Calculated properties

We ran OFR2 on ScIrSi3 (scandium iridium silicide) (space group I4mm, tetragonal) and found that its volume of the conventional unit cell is 161.5 Å³ and its number of atoms in the cell is 10.
We ran DFT-LDA on titanium mononitride (space group P-62m, hexagonal) and found that its volume of the conventional unit cell (6 atoms) is 60.20 Å³ and its volume per atom is 10.03 Å³.